Computed values

DFT-r2SCAN run on LiBeP in P4/nmm, at 600 K finished: median vg (heat carriers, highest-κ direction) = 3.5 km/s, median relaxation time τ of the heat carriers in the direction of maximum thermal conductivity = 1.2 ps
r2SCAN+rVV10 with HSE06 band edges run on skippenite (Bi2TeSe2) in R-3m, Se on Bi's site finished: (+/-) transition level above the valence band = 0.47 eV, (+/-) transition level below the conduction band = 0.72 eV
DFT-PBEsol run on ZrWGe in P-62m finished: DOS near EF (about ±0.2 eV) = 1.047 states/eV per atom, Hill shear modulus = 82.81 GPa, Young's modulus (Voigt–Reuss–Hill average) = 217.2 GPa, elastic constant C11 = 298.6 GPa, elastic constant C12 = 147.8 GPa, elastic constant C13 = 152.0 GPa
r2SCAN+U run on monoclinic Ag2FeTeO6 in P2_1/c, #14 finished: calculated band gap with SOC = 0.00 eV
DFT-r2SCAN run on monoclinic SrSbS2Cl in C2/m, #12 finished: minimum optical phonon frequency ω_min at the Γ point (imaginary modes negative) = 10.84 1/cm, ⟨ε∞⟩ = 5.075, polarization-averaged long-wavelength refractive index = 2.253
r2SCAN+rVV10 run on K2As2P in Fmmm finished: n(K 3p) per atom summed over filled states = 6.0, VBM-referenced center of mass of the occupied K 3p partial DOS = -14.76 eV, n(As 4s) per atom summed over filled states = 1.7, VBM-referenced center of mass of the occupied As 4s partial DOS = -10.86 eV, n(As 4p) per atom summed over filled states = 3.7, VBM-referenced center of mass of the occupied As 4p partial DOS = -3.04 eV
DFT-r2SCAN run on monoclinic Pd2Au3In2 in C2/m, #12 finished: C46 = 2.8 GPa
r2SCAN+rVV10 run on orthorhombic Si2N2O(110) covered by cubic Cr(110) finished: shortest film–substrate distance = 1.98 Å, interfacial dipole energy = -0.29 eV